Computed values

compound; space group; case; method; remark; result
tetragonal Cr1 In1 Ti2; P4/mmm; -; DFT-r2SCAN; -; net magnetization 0.00 Bohr magnetons per atom
orthorhombic Bi1 N1 O4; Pcca; -; r²SCAN + spin-orbit coupling; -; "valence-band spin splitting 0.00 meV; valence-band spin-splitting constant 0.00 eV Å; conduction-band spin splitting 0.00 meV; conduction-band spin-splitting coefficient α 0.00 eV Å"
trigonal Au1 Ir1 Sn2; P-3m1; -; DFT-r2SCAN; -; "Drude plasma energy 6.5 eV; r.m.s. band velocity at the Fermi level 0.95 ×10⁶ m/s; total density of states at E_F (spin up + spin down) 0.38 per eV per atom; electron–phonon coupling constant λ 0.49; electron-phonon coupling parameter for transport 0.48; energy below which phonons contribute 50% of the transport coupling constant λ_tr 8.0 meV"
tetragonal Al4 Cu1 Ga1 W2; P-4m2; -; r²SCAN, with independent particles; -; "optical constant k of the film at 365 nm 2.72; film n at 365 nm 4.20"
orthorhombic Co5 Ge1 La12; Immm; -; DFT-r2SCAN; -; DOS(E_F) 0.66 per eV per atom
tetragonal ordered InP0.25As0.5Sb0.25; I-42m; -; DFT-PBEsol; -; "frequency of the lowest Γ-point optical mode (negative values denote imaginary frequencies) 46.66 cm⁻¹; average κ_L at room temperature 13.03 W/(m·K); 300 K lattice thermal conductivity (LTC) transverse to the c axis 13.17 W/(m·K); c-axis phonon thermal conductivity κ_ph at room temperature 12.77 W/(m·K); orientation-averaged phonon thermal conductivity at room temperature for isotopically pure material 13.07 W/(m·K)"
zincblende InP; F-43m; interstitial Hf (Hf_i) diffusion, net charge +4; DFT-HSE06; -; energy barrier for three-dimensional migration 2.55 eV
tetragonal Au2 P2 Sr1; I4/mmm; -; DFT-HSE06; -; enthalpy of formation -0.45 eV per atom
Al4SiO8; C2/m; electrons; HSE06 + spin-orbit coupling; -; "absolute Seebeck coefficient S(T = 300 K) at doping level N = 1e+18 cm⁻³ -379 uV/K; absolute Seebeck coefficient S(T = 300 K) at doping level N = 1e+19 cm⁻³ -190 uV/K; absolute Seebeck coefficient S(T = 300 K) at doping level N = 1e+20 cm⁻³ -57 uV/K"
monoclinic C12H19NO4; P2_1; -; r²SCAN+rVV10; -; "DOS effective mass m_d* of the conduction band 4.8 m_0; effective DOS N_c (T = 300 K) 2.7e+20 cm^-3; gap to the next-higher conduction band 0.10 eV; m_h* 30 m_0; valence-band density-of-states effective mass 14 m_0; effective DOS N_v (T = 300 K) 1.3e+21 cm^-3"
Y5Cu2In; I4/mcm; -; DFT-r2SCAN; -; number of electrons per f.u. not assigned to any atom 0.12
orthorhombic B4 Er1 Os1; Pbam; -; DFT-r2SCAN; -; "shear modulus 196 GPa; modulus of elasticity 467 GPa; negative ratio of transverse to axial strain 0.19; density ρ 11.1 g/cm^3; bulk modulus under hydrostatic loading 251 GPa; universal anisotropy 0.06"
monoclinic Ge4 Pd7 Y3; C2/m; -; DFT-r2SCAN; -; "average Bader volume of Y 14.9 Å³; average Bader volume of Pd 19.2 Å³; average Bader volume of Ge 17.3 Å³"
monoclinic Au1 La4 P1 S2; P2/m; -; r²SCAN+rVV10; metallic, and in good metals electrons carry most of the heat; "bulk modulus divided by modulus of rigidity 2.46; speed of sound (longitudinal) 4.26 km s⁻¹; S-wave velocity V_S 2.19 km s⁻¹; average sound speed v_avg 2.45 km s⁻¹; characteristic Debye temperature Θ 243 K; minimum lattice thermal conductivity κ_min 0.53 W/(m·K)"
monoclinic Na1 Se8 V5; Cm; -; DFT-r2SCAN; -; "m*_h (15° off [10−1]) 3.8 m_0; m*_h,b 5.1 m_0; m*_h (26° off [101]) 12 m_0"
tetragonal Hf1 Nb2 Pd5 Pt4; I4/mmm; -; DFT-r2SCAN; -; "reflectance dip wavelength 630 nm; dip reflectivity R_dip 51 %"